| formula | space group | theory | result |
|---|---|---|---|
| YCo4P3 | P4/mmm, No. 123 | r2SCAN | unit cell volume 101.9 Å³; number of formula units Z 1 |
| Cu3YAl2O6 | C2/m, No. 12 | MACE-MPA-0 (machine-learned potential) | unit cell volume (Z = 2) 285.2 Å³; volume per atom 11.88 Å³ |